Calculated properties

We ran r²SCAN+rVV10 on SiO2(100) [P41212] on trigonal AgScSe2(10-10) and found that its minimum interfacial distance is 1.92 angstrom. When hexagonal Be(10-10) on β-NaN3(01-12) is calculated with r²SCAN+rVV10, the minimum interfacial distance is 1.83 angstrom and the interface dipole barrier is 1.99 eV. When A15 Nb3Au(111) on hexagonal MoTe2(0001) is calculated with r²SCAN+rVV10, the minimum interfacial distance is 2.76 angstrom and the interface dipole barrier is -0.47 eV. We ran r²SCAN+rVV10 on fcc Th(100) on tetragonal PrOBr(001) and found that its minimum interfacial distance is 3.07 angstrom and its interface dipole barrier is -0.01 eV. We ran r²SCAN+rVV10 on cubic Cu3TaS4(110) on pyrochlore La2Zr2O7(110) and found that its minimum interfacial distance is 1.91 angstrom. When tetragonal TiAl3(001) on rock-salt NiO(100) is calculated with r²SCAN+rVV10, the minimum interfacial distance is 1.89 angstrom. We ran r²SCAN+rVV10 on fcc Pt(100) on cubic PbTiO3(100) and found that its minimum interfacial distance is 2.12 angstrom and its interface dipole barrier is 1.61 eV. We ran r²SCAN+rVV10 on orthorhombic Mo2C(010) on monoclinic ZnV2O6(001) and found that its minimum interfacial distance is 2.05 angstrom and its interface dipole barrier is -0.452 eV. When fluorite-type PtIn2(111) on β-YSF(0001) is calculated with r²SCAN+rVV10, the minimum interfacial distance is 2.28 angstrom and the interface dipole barrier is -0.72 eV. When P6/mmm LaCu2(0001) on C2221 BaNb2O6(001) is calculated with r²SCAN+rVV10, the minimum interfacial distance is 2.47 angstrom and the interface dipole barrier is -1.20 eV. When tetragonal NbTe4(110) on tetragonal CsAgO(110) is calculated with r²SCAN+rVV10, the minimum interfacial distance is 3.38 angstrom and the interface dipole barrier is 1.30 eV. When hexagonal Sm(0001) on cubic BaS(100) is calculated with r²SCAN+rVV10, the minimum interfacial distance is 2.81 angstrom and the interface dipole barrier is 1.31 eV.